With SevenNet-l3i5 (machine-learned potential), we obtain for Sn3SiO8 [No. 71] a cell volume V of 274.1 Å³ and a number of formula units Z of 2.
With DFT (PBE), we obtain for CoNi2Si6 [No. 71] a cell volume V of 235.9 Å³, a number of atoms in the cell of 18 and a volume per atom of 13.10 Å³.
With SevenNet-0 (machine-learned potential), we obtain for IrCo12Ga3 [P4/mmm] a volume of the conventional unit cell of 184.4 Å³ and a number of formula units Z of 1.
Calculations on Cs2Tl2Bi [No. 87] with DFT (PBE) yield a unit cell volume (Z = 4) of 1055 Å³.
Calculations on HgZn2SSe2 [No. 1] with Stillinger-Weber (force field) yield a volume of the conventional unit cell of 140.8 Å³ and a number of atoms in the cell of 6.
Calculations on Mg2ZrAl [P4/mmm] with r2SCAN meta-GGA yield a unit-cell volume of 79.80 Å³ and a number of formula units Z of 1.
Calculations on Cu5SeS4 [No. 164] with r2SCAN+rVV10 yield a unit cell volume of 345.2 Å³, a number of formula units Z of 2 and a volume per atom of 17.26 Å³.
With PET-OMat-S+D3(BJ) (machine-learned potential), we obtain for Cs2ScTlCl6 [No. 225] a cell volume (Z = 4) of 1346 Å³.
Calculations on Al2PBi [No. 160] with DFT-LDA yield a volume of the unit cell (hexagonal axes, Z = 3) of 299.5 Å³.
Calculations on B8 magnesium telluride with DFT (PBE) yield a volume of the unit cell (4 atoms) of 106.8 Å³.
With MACE-MPA-0 (machine-learned potential), we obtain for SbNO [No. 145] a unit cell volume of 173.2 Å³ and a number of formula units Z of 3.
Calculations on Ta2MoGa [No. 123] with SG4 yield a cell volume of 65.15 Å³ and a number of formula units Z of 1.
Calculations on TaCoTe5 [No. 63] with rVV10 yield a unit-cell volume of 760.5 Å³ and a number of atoms in the cell of 28.
Calculations on Cs2CdAsH [No. 11] with r2SCAN meta-GGA yield a conventional cell volume (10 atoms) of 348.9 Å³ and a volume per atom of 34.89 Å³.
Calculations on Rb3Co2ZnF9 [No. 8] with PBE+U yield a cell volume V (Z = 4) of 918.6 Å³ and a volume per atom of 15.31 Å³.
Calculations on PbS [R3m] with DFT (PBEsol) yield a unit-cell volume (hexagonal axes) of 929.5 Å³ and a number of atoms in the cell of 30.
With DFT (PBE), we obtain for Fe3Co4Ni2Si3 [No. 164] a cell volume V (12 atoms) of 133.8 Å³.
Calculations on Hg4SeSPo2 [I-4] with r2SCAN meta-GGA yield a volume of the unit cell of 526.1 Å³, a number of atoms in the cell of 16 and a volume per atom of 32.88 Å³.
Calculations on Li2CePrO2Se2 [P4mm] with r2SCAN meta-GGA yield a volume of the conventional unit cell (Z = 1) of 148.8 Å³.
Calculations on SiPCl [No. 1] with r2SCAN+D3(BJ) yield a cell volume (6 atoms) of 157.3 Å³ and a volume per atom of 26.22 Å³.
With PET-OMat-S (machine-learned potential), we obtain for Ni3Sn4 [No. 12] a volume of the unit cell of 254.9 Å³ and a number of atoms in the cell of 14.
Calculations on BaAl2TiO6 [No. 155] with DFT (PBEsol) yield a unit cell volume (hexagonal axes, Z = 3) of 322.8 Å³.
With r2SCAN meta-GGA, we obtain for Ag2CuIn [No. 156] a cell volume (Z = 3) of 213.6 Å³.
With r2SCAN+rVV10, we obtain for CaIn2Se4 [No. 97] a conventional cell volume of 382.3 Å³, a number of atoms in the cell of 14 and a volume per atom of 27.31 Å³.